DFT results

Task: estimate the DFT-r2SCAN result for intermetallic ScAl7 [Fm-3m].
Answer: electron occupation of the 3d subshell per scandium atom 2.2, DOS-weighted average of E − EF over occupied Sc 3d states -2.22 eV, electron occupation of the 3p subshell per aluminum atom 2.1 and DOS-weighted average of E − EF over occupied Al 3p states -4.16 eV

Q: What does DFT-r2SCAN give for BaMg3GeN4 [Cm]?
A: The phonon contribution to the Helmholtz free energy (T = 50 K) is 67 meV per atom, the phonon contribution to the Helmholtz free energy (T = 100 K) is 65 meV per atom, the phonon contribution to the Helmholtz free energy (T = 200 K) is 57 meV per atom, the phonon contribution to the Helmholtz free energy (T = 298 K) is 41 meV per atom, the phonon contribution to the Helmholtz free energy (T = 600 K) is -43 meV per atom and the phonon contribution to the Helmholtz free energy (T = 1000 K) is -210 meV per atom.

Task: estimate the r²SCAN+rVV10 result for amorphous Hf81Si19 oxynitride with 36% N (remark: a learned potential made the glass).
Answer: mass density (ρ) 8.600 g cm⁻³, elastic modulus (E) 155.753 GPa, average number of nearest neighbors per cation 5.662, avg. bond length 2.069 Å and E_form -2.811 eV/atom

Task: estimate the DFT-r2SCAN result for the barium lanthanum telluride BaLaTe2 [C2/m].
Answer: DOS within ~0.4 eV of EF 0.545 states/eV per atom

Q: What does PBEsol+SOC give for intermetallic TiRuAl2 [Fm-3m]?
A: The DOS within ~0.2 eV of EF is 1.108 states/eV per atom, the maximum local spin moment is 0.350 Bohr magnetons and the maximum on-site orbital magnetic moment (absolute value) is 0.012 Bohr magnetons.

Task: estimate the DFT-r2SCAN result for the magnesium beryllium oxide MgBeO2 [Pna21].
Answer: ΔEf -2.87 eV/atom

Task: estimate the optPBE-vdW result for CdHg5S2Se4 [P1] (+1% isotropic strain within the (001) plane).
Answer: strain energy 1.041 meV per atom and avg. in-plane stress (+ = tension) 0.604 GPa

Q: What does DFT (LDA) give for a neutral Al vacancy defect (VAl) in KAlC2O6 [R-3] (40-site supercell, all Δμ = 0 relative to the elemental phases) (remark: doubtful: it includes the strain energy of another functional's geometry)?
A: The E_form is 12.75 eV.

Task: estimate the DFT (LDA) result for SrB2PtO6 [R-3] (+3% isotropic strain within the (11-20) plane).
Answer: theoretical band-gap energy 2.08 eV

Q: What does DFT-PBEsol give for ordered Rb0.6Na0.4I [Immm]?
A: The minimum optical phonon frequency ω_min at the Γ point (imaginary modes negative) is 17.85 cm-1, the ⟨ε∞⟩ is 3.234 and the mean long-wavelength refractive index is 1.798.

Q: What does DFT-r2SCAN give for intermetallic Mg2Al7 [P-31m]?
A: The density of states at the Fermi energy is 0.38 per eV per atom.

Task: estimate the DFT-r2SCAN result for Li2SeO4 [R-3] (at 600 K).
Answer: 50% quantile of the κL-weighted phonon frequency distribution 44 cm-1 and 90% quantile of the κL-weighted phonon frequency distribution 117 cm-1